With SevenNet-l3i5+D3(BJ) (machine-learned potential), we obtain for ordered Mg₀.₂Cd₀.₄Zn₀.₄O (space group No. 1) (Cm order) a ΔE vs. Imm2 order of 6.379 meV per atom.